{"compound": "rock-salt CsBr", "space_group": "Fm-3m", "method": "DFT (PBEsol)", "volume of the conventional unit cell (8 atoms) [Å³]": 373.4, "volume per atom [Å³]": 46.67}
{"compound": "gadolinium metaborate", "space_group": "Cc, monoclinic", "method": "r2SCAN meta-GGA", "volume of the conventional unit cell [Å³]": 556.8, "number of formula units Z": 4}
{"compound": "Pb3HfTi2O9", "space_group": "Cmmm", "method": "r2SCAN meta-GGA", "volume of the conventional unit cell (30 atoms) [Å³]": 385.6}
{"compound": "CaSe", "space_group": "R3m", "method": "r²SCAN+rVV10", "volume of the conventional unit cell (hexagonal axes, 12 atoms) [Å³]": 313.3}
{"compound": "Nb3Pd8Ti", "space_group": "Immm, orthorhombic", "method": "r2SCAN meta-GGA", "volume of the conventional unit cell [Å³]": 378.0, "number of atoms in the cell": 24, "volume per atom [Å³]": 15.75}
{"compound": "BCo2Mn2", "space_group": "Ibam, orthorhombic", "method": "r2SCAN meta-GGA", "volume of the conventional unit cell (Z = 4) [Å³]": 215.2, "volume per atom [Å³]": 10.76}
{"compound": "Ge3S5Se", "space_group": "Cm, monoclinic", "method": "HSE06+D3(BJ)", "volume of the conventional unit cell [Å³]": 346.1, "number of formula units Z": 2}
{"compound": "Ca2MgS3", "space_group": "P-3m1", "method": "DFT-LDA", "volume of the conventional unit cell (6 atoms) [Å³]": 119.5, "volume per atom [Å³]": 19.92}
{"compound": "BeHgSiSe4", "space_group": "I-4", "method": "PBEsol+D3(BJ)", "volume of the conventional unit cell (Z = 2) [Å³]": 308.2, "volume per atom [Å³]": 22.01}
{"compound": "HfO8Zr3", "space_group": "P-4m2, tetragonal", "method": "PET-OMat-S (machine-learned potential)", "volume of the conventional unit cell [Å³]": 137.7, "number of formula units Z": 1}
{"compound": "InNa2PdPt", "space_group": "Cc, monoclinic", "method": "r²SCAN+rVV10", "volume of the conventional unit cell (Z = 4) [Å³]": 432.2}
{"compound": "AgPb3", "space_group": "Fm-3m, cubic", "method": "rSCAN", "volume of the conventional unit cell [Å³]": 443.7, "number of atoms in the cell": 16}